DFT results

Task: estimate the hybrid DFT (HSE06) result for the complex formed by an Al dopant on a Hf site and a Mg dopant on a Hf site in o-hafnium oxide (Pca21, #29) (remark: the host may rearrange around Al_Hf–Mg_Hf(-1); the host may rearrange around Mg_Hf(0)).
Answer: binding energy of the complex ((Al_{Hf}–Mg_{Hf})^{-} formed from Al_{Hf}^{-} + Mg_{Hf}^{0}, energy released on pairing) 1.23 eV

Task: estimate the PBE0 result for the complex formed by a P dopant on a Si site and a H interstitial in alpha-quartz silica (P3221, #154) (remark: P_Si–H_i(+2) is lower with its parts further apart).
Answer: binding energy of the complex ((P_{Si}–H_{i})^{2+} formed from P_{Si}^{+} + H_{i}^{+}, energy released on pairing) -1.70 eV

Q: What does hybrid DFT (HSE06) give for the complex formed by a Si dopant on an Al site and a Zr dopant on an Al site in w-aluminum nitride?
A: The binding energy of the complex ((Si_{Al}–Zr_{Al})^{2+} formed from Si_{Al}^{+} + Zr_{Al}^{+}, energy released on pairing) is -0.48 eV, the binding energy of the complex ((Si_{Al}–Zr_{Al})^{+} formed from Si_{Al}^{+} + Zr_{Al}^{0}, energy released on pairing) is 0.21 eV and the binding energy of the complex ((Si_{Al}–Zr_{Al})^{0} formed from Si_{Al}^{+} + Zr_{Al}^{-}, energy released on pairing) is 0.74 eV.

Task: estimate the hybrid DFT (HSE06) result for the complex formed by antisite Si on the N sublattice and an O interstitial in beta-silicon nitride (remark: Si_N–O_i(+1) can rearrange into a lower defect; the host may rearrange around Si_N–O_i(+1); Si_N–O_i can rearrange into a lower defect).
Answer: binding energy of the complex ((Si_{N}–O_{i})^{+} formed from Si_{N}^{+} + O_{i}^{0}, energy released on pairing) 2.87 eV

Task: estimate the PBE0 result for the complex formed by a C dopant on an Al site and the O vacancy in alpha-alumina (R-3c, #167) (remark: C_Al–v_O(-2) can rearrange into a lower defect; C_Al–v_O can rearrange into a lower defect; the host may rearrange around C_Al(-2)).
Answer: binding energy of the complex ((C_{Al}–V_{O})^{2-} formed from C_{Al}^{2-} + V_{O}^{0}, energy released on pairing) 2.14 eV